DFT results

With r2SCAN + SOC, we obtain for negative charge carriers (e⁻) in beta-Zn2P2O7 (C2/m) a Seebeck coefficient S at T = 600 K and doping concentration 1e+18 cm⁻³ of -476 μV K⁻¹, a Seebeck coefficient S at T = 600 K and doping concentration 1e+19 cm⁻³ of -281 μV K⁻¹ and a Seebeck coefficient S at T = 600 K and doping concentration 1e+20 cm⁻³ of -112 μV K⁻¹. Calculations on electrons in BaAg2O4 (I41/a) with r2SCAN + SOC (remark: The undoped crystal's own electrons and holes change the coefficient by 10 μV/K or more up to 10¹⁹ per cm³ at 900 K, and the second set's often at heavier doping and lower temperature too. Those values hang on the gap, and on giving electrons and holes the same relaxation time. r2SCAN usually makes a gap too narrow; The electrons are so heavy that they may hop rather than move in bands, which the calculation assumes) yield a Seebeck coefficient S at T = 600 K and doping concentration 1e+18 cm⁻³ of -838 μV K⁻¹, a Seebeck coefficient S at T = 600 K and doping concentration 1e+19 cm⁻³ of -640 μV K⁻¹, a Seebeck coefficient S at T = 600 K and doping concentration 1e+20 cm⁻³ of -442 μV K⁻¹ and a Seebeck coefficient S at T = 600 K and doping concentration 1e+21 cm⁻³ of -245 μV K⁻¹.